crystal; symmetry; theory; remark; bulk modulus K [GPa]; expt.
Al8Fe4Ho; I4/mmm; r²SCAN; -; 120; -
SnIn2Y; P4/mmm; r²SCAN; -; 62; -
Pd2Mg2Si; C2/c; r²SCAN; -; 89; -
Ba3Sb2P; P-62m; r²SCAN+rVV10; -; 34; -
Al7P4As3; R3m; GGA-PBEsol; -; 80; -
Sr6AlFeO2; Fm-3m; GGA-PBEsol; -; 41; -
Pt5PdFe2; I4/mmm; EAM (force field); not the ground state; 270; -
SnP2Se6; R3; r²SCAN; -; 15; -
Mn6O5F7; P1; r²SCAN+U; -; 89; -
MnPt4Li3; Pmmm; MACE-MPA-0 (machine-learned potential); -; 105; -
PtLuP; P-6m2; r²SCAN; -; 143; -
GaIrRuHf; F-43m; LDA; -; 251; -
V2Pd9Al; P4/mmm; r²SCAN; -; 184; -
HfTaSnC; P-3m1; r²SCAN; -; 162; -
Ni2ScP2; P-3m1; r²SCAN; -; 139; -
CoBiSe; P2_13; r²SCAN; -; 101; -
UO2; Fm-3m; HSEsol; -; 223; bulk modulus = 212 GPa (cubic, polycrystal, 293 K)
Sn7Ru2La3; Cmmm; r²SCAN; -; 80; -
NbBiSe2; R-3m; r²SCAN; -; 66; -
IrMoNb14; P4/mmm; r²SCAN; -; 193; -
GaZn4Ba5; P4/mmm; r²SCAN; -; 24; -
NbMg2N3; P-3m1; r²SCAN; -; 140; -
CrNb4; R-3m; HSE06; -; 192; -
pyrite-type lead(IV) oxide; -; r²SCAN; -; 161; PbO2 (P42/mnm): bulk modulus = 170 GPa